compound & space group & method & result \\
\hline
La$_{3}$Ge$_{5}$ & Fdd2, No. 43 & r²SCAN & unit cell volume (Z = 8) 1606 Å³; volume per atom 25.09 Å³ \\
LaMgAg$_{2}$ & R$\bar{3}$m, No. 166 & r²SCAN & conventional cell volume (hexagonal axes) 288.7 Å³; number of formula units Z 3; volume per atom 24.06 Å³ \\
Ta$_{2}$Nb$_{6}$B & Cmcm, No. 63 & r²SCAN & volume of the unit cell (36 atoms) 592.9 Å³ \\
Nb$_{2}$AsP & Cm, No. 8 & LDA & conventional cell volume 257.9 Å³; number of atoms in the cell 16 \\
Ca$_{2}$InCuP$_{2}$ & P$\bar{6}$m2, No. 187 & GGA-PBEsol & cell volume V 125.1 Å³; number of atoms in the cell 6 \\
K3PO4 & Pmn21 & GGA-PBE & unit-cell volume (16 atoms) 310.7 Å³; volume per atom 19.42 Å³ \\
TiIr$_{2}$ & Fd$\bar{3}$m, No. 227 & r²SCAN & cell volume (Z = 8) 377.8 Å³ \\
Sn7Ge4Si & P3m1 & HSE & cell volume V 355.5 Å³; number of formula units Z 1 \\
Ba3CePu2O9 & P-3m1 & r2SCAN+U & unit cell volume (15 atoms) 260.1 Å³ \\
Cu$_{2}$ClBr & Amm2, No. 38 & GGA-PBE & cell volume 147.5 Å³; number of atoms in the cell 8 \\
AgNb$_{2}$Se$_{4}$ & R$\bar{3}$m, No. 166 & r2SCAN+rVV10 & unit cell volume (hexagonal axes, 21 atoms) 438.7 Å³ \\
GeSnSSe & R3m, No. 160 & r²SCAN & cell volume V (hexagonal axes) 293.5 Å³; number of formula units Z 3 \\
GeTe$_{3}$O$_{8}$ & Ia$\bar{3}$, No. 206 & HSE & conventional cell volume 1320 Å³; number of atoms in the cell 96 \\
Cu$_{2}$Si & P$\bar{6}$2m, No. 189 & GGA-PBEsol & conventional cell volume (Z = 3) 107.5 Å³ \\
LiVP & P4/nmm, No. 129 & GGA-PBEsol & conventional cell volume (Z = 2) 84.42 Å³ \\
Sn2Ga2Te5 & P-3m1 & rVV10 & unit cell volume 278.0 Å³; number of atoms in the cell 9 \\
chromium monosilicide (CrSi) & P4/nmm, No. 129 & r²SCAN & unit-cell volume 46.24 Å³; number of atoms in the cell 4 \\
LaRhSi$_{3}$ & I4mm, No. 107 & GGA-PBEsol & cell volume 176.0 Å³; number of atoms in the cell 10 \\
IrNi$_{12}$Ga$_{3}$ & P4/mmm, No. 123 & r²SCAN & unit cell volume 179.4 Å³; number of formula units Z 1 \\
MgCd$_{4}$Se$_{2}$Te$_{3}$ & R3m, No. 160 & LDA & unit cell volume (hexagonal axes, 30 atoms) 929.0 Å³ \\
CdHg2BeS4 & Cm & GGA-PBEsol & unit-cell volume (16 atoms) 349.9 Å³ \\
Nb3Co4Al & P4/mmm & r²SCAN & unit cell volume 106.1 Å³; number of formula units Z 1 \\
trinickel boride (Ni$_{3}$B) & Pnma, No. 62 & r²SCAN & volume of the conventional unit cell (16 atoms) 146.2 Å³ \\
RbAgF$_{6}$ & R$\bar{3}$, No. 148 & PET-MAD-S 1.6+D3(BJ) (machine-learned potential) & unit cell volume (hexagonal axes, 24 atoms) 362.8 Å³; volume per atom 15.12 Å³ \\
HfMoTc$_{2}$ & Fm$\bar{3}$m, No. 225 & r²SCAN & cell volume (16 atoms) 255.2 Å³ \\
InAlAsSb & R3m, No. 160 & GGA-PBEsol & cell volume (hexagonal axes) 341.7 Å³; number of atoms in the cell 12 \\
orthorhombic Fe$_{7}$C$_{3}$ & Pnma, No. 62 & optB86b-vdW & volume of the unit cell 355.6 Å³; number of atoms in the cell 40 \\
barium zirconium borate (BaZr(BO$_{3}$)$_{2}$) & R$\bar{3}$, No. 148 & r2SCAN+rVV10 & volume of the unit cell (hexagonal axes) 388.8 Å³; number of atoms in the cell 30 \\
InPS$_{3}$Se & P1, No. 1 & PET-OMAD-S+D3(BJ) (machine-learned potential) & volume of the conventional unit cell (Z = 1) 137.5 Å³; volume per atom 22.92 Å³ \\
Ti$_{3}$NbCN$_{2}$ & Imm2, No. 44 & PET-OMat-S (machine-learned potential) & conventional cell volume 161.5 Å³; number of formula units Z 2; volume per atom 11.54 Å³ \\
VCo3Al2 & P4/mmm & HSE & cell volume 71.47 Å³; number of atoms in the cell 6; volume per atom 11.91 Å³ \\
Pd$_{3}$Mg$_{7}$ & Im$\bar{3}$m, No. 229 & r²SCAN & unit-cell volume 792.1 Å³; number of formula units Z 4 \\